compound, space group, method, unit cell volume (hexagonal axes) [Å³], number of formula units Z, volume per atom [Å³]
In3Al2N4Sb, R3m, DFT-r2SCAN, 498.5, 3, 16.62